Computed values

Task: estimate the r²SCAN result for MgAg14Ga [Amm2].
Answer: energy above hull 13 meV/atom, cohesive energy 2.82 eV/atom, states at Fermi level 0.34 per eV per atom, unenhanced Sommerfeld coefficient 12.6 mJ/(mol K²) and density 9.64 g/cm³

Task: estimate the r²SCAN result for CsLiCrO4 [P21/c].
Answer: vibrational entropy (50 K) 32.2 J/(mol K), vibrational entropy (100 K) 72.1 J/(mol K), vibrational entropy (200 K) 133.7 J/(mol K), vibrational entropy (298 K) 181.3 J/(mol K), vibrational entropy (600 K) 282.8 J/(mol K) and vibrational entropy (1000 K) 366.8 J/(mol K)

Task: estimate the r²SCAN result for InAsF$_{6}$ [#148].
Answer: vibrational entropy (50 K) 56.8 J/(mol K), vibrational entropy (100 K) 108.8 J/(mol K), vibrational entropy (200 K) 184.8 J/(mol K), vibrational entropy (298 K) 244.0 J/(mol K), vibrational entropy (600 K) 366.4 J/(mol K) and vibrational entropy (1000 K) 464.8 J/(mol K)

Q: What does r²SCAN give for 9R polytype of barium iridate (BaIrO3) [#166]?
A: The energy above hull is 17 meV/atom, the cohesive energy is 5.35 eV/atom, the states at Fermi level is 0.39 per eV per atom, the unenhanced Sommerfeld coefficient is 4.65 mJ/(mol K²), the density is 8.94 g/cm³ and the formation energy with spin-orbit coupling is -1.829 eV/atom.
When BaIrO3 (3C) is measured, the Sommerfeld coefficient is 6.85 mJ/(mol K²) (low-temperature specific heat). When BaIrO3 (9R, C2/m) is measured, the density is 8.84 g/cm³ (crystallographic density).

Task: estimate the PBEsol+DMFT result for W2CoIr3 [R-3m] (remark: not the ground state).
Answer: electronic heat capacity coefficient γ 30.546 mJ/(mol K²)

Q: What does PBEsol+DMFT give for Na2LaRuO6 [I4/mmm]?
A: The electronic heat capacity coefficient γ is 15.44 mJ/(mol K²).

Task: estimate the r²SCAN result for BaAu$_{2}$Ge [#119].
Answer: energy above hull 8 meV/atom, cohesive energy 3.83 eV/atom, states at Fermi level 0.35 per eV per atom, unenhanced Sommerfeld coefficient 3.24 mJ/(mol K²), density 9.35 g/cm³ and formation energy with spin-orbit coupling -0.640 eV/atom

Q: What does r²SCAN give for La$_{2}$Rh$_{2}$Si [#15]?
A: The energy above hull is 52 meV/atom, the cohesive energy is 5.59 eV/atom, the states at Fermi level is 0.65 per eV per atom, the unenhanced Sommerfeld coefficient is 7.65 mJ/(mol K²) and the density is 7.89 g/cm³.

Task: estimate the r²SCAN+rVV10 result for monoclinic silicon arsenide (SiAs).
Answer: vibrational entropy (50 K) 5.2 J/(mol K), vibrational entropy (100 K) 16.2 J/(mol K), vibrational entropy (200 K) 36.8 J/(mol K), vibrational entropy (298 K) 52.8 J/(mol K), vibrational entropy (600 K) 85.0 J/(mol K) and vibrational entropy (1000 K) 109.8 J/(mol K)

Q: What does r²SCAN give for Ba$_{8}$Si$_{6}$Bi [#60]?
A: The energy above hull is 3 meV/atom, the cohesive energy is 3.74 eV/atom, the states at Fermi level is 0.09 per eV per atom, the unenhanced Sommerfeld coefficient is 3.3 mJ/(mol K²), the density is 4.63 g/cm³ and the formation energy with spin-orbit coupling is -0.635 eV/atom.

Task: estimate the r²SCAN result for ZrPd$_{9}$In$_{2}$ [#123].
Answer: energy above hull 11 meV/atom, cohesive energy 4.58 eV/atom, states at Fermi level 0.45 per eV per atom, unenhanced Sommerfeld coefficient 12.6 mJ/(mol K²) and density 11.06 g/cm³

Task: estimate the r²SCAN result for CaIrCuGe$_{2}$ [#119].
Answer: energy above hull 76 meV/atom, cohesive energy 4.67 eV/atom, states at Fermi level 0.41 per eV per atom, unenhanced Sommerfeld coefficient 4.75 mJ/(mol K²), density 8.27 g/cm³ and formation energy with spin-orbit coupling -0.493 eV/atom